Calculated properties

[hybrid DFT (HSE06)] Hf2O6Sn (No. 60): cell volume = 436.3 Å³, number of atoms in the cell = 36